Computed values

Ta8W6Mo2PtC8N7 (space group P-6m2) was studied in r²SCAN, where its calculated band gap Eg equals 0.00 eV.

Within vdW-DF2, the (11-20) face of Co-Pt-Cu compound Co3PtCu3 (space group R3m) (5.1 Å thin film) is found to have a calculated band gap Eg of 0.00 eV.